Task: estimate the r²SCAN result for Ba2Ca (space group I4/mmm, #139).
Answer: cell volume (6 atoms) 354.4 Å³

Task: estimate the r²SCAN result for KNaTeBr2Cl4 (space group C2, #5).
Answer: cell volume (Z = 2) 593.1 Å³

Q: What does DFT-LDA give for lead zirconate titanate 50/50 (space group Imm2, #44)?
A: The unit-cell volume is 259.1 Å³ and the number of atoms in the cell is 20.

Q: What does PET-OMAD-S (machine-learned potential) give for Sc2MoAl3 (space group R-3m)?
A: The unit cell volume (hexagonal axes, 18 atoms) is 319.6 Å³.

Task: estimate the r²SCAN result for CaAg2Ge (space group Cm, #8).
Answer: unit cell volume (Z = 4) 333.4 Å³ and volume per atom 20.84 Å³

Q: What does r2SCAN+rVV10 give for Hf4S5 (space group Pmn21, #31)?
A: The volume of the conventional unit cell is 328.5 Å³ and the number of formula units Z is 2.

Q: What does r²SCAN give for FeSc7W12O48 (space group P1, #1)?
A: The unit cell volume (Z = 1) is 1233 Å³.

Q: What does r²SCAN give for Be15AlSi16As32 (space group I-4)?
A: The unit cell volume is 2444 Å³ and the number of atoms in the cell is 128.

Q: What does r²SCAN give for IrAu2Zn6 (space group C2/m)?
A: The conventional cell volume is 262.5 Å³, the number of atoms in the cell is 18 and the volume per atom is 14.58 Å³.

Q: What does HSE give for GaCrO4 (space group Cmcm, #63)?
A: The unit cell volume is 268.8 Å³ and the number of atoms in the cell is 24.

Q: What does GGA-PBE give for Ta4Ge3 (space group C2/m, #12)?
A: The conventional cell volume (Z = 2) is 251.2 Å³.

Q: What does r²SCAN give for Ti6CuAgN2 (space group Pmmn, #59)?
A: The volume of the conventional unit cell is 273.0 Å³ and the number of formula units Z is 2.

Task: estimate the PET-OMat-S (machine-learned potential) result for Fe7CoPdNi5 (space group P4mm, #99).
Answer: unit cell volume (14 atoms) 159.8 Å³

Q: What does PET-OMat-S+D3(BJ) (machine-learned potential) give for ordered HfSe1.25S0.75 (space group Pm, #6)?
A: The cell volume is 283.5 Å³ and the number of atoms in the cell is 12.

Task: estimate the r²SCAN result for CdZn7O8 (space group Cm, #8).
Answer: volume of the conventional unit cell 393.6 Å³ and number of formula units Z 2

Q: What does GFN1-xTB (tight binding) give for In4SbP3 (space group P-43m, #215)?
A: The cell volume is 225.8 Å³ and the number of formula units Z is 1.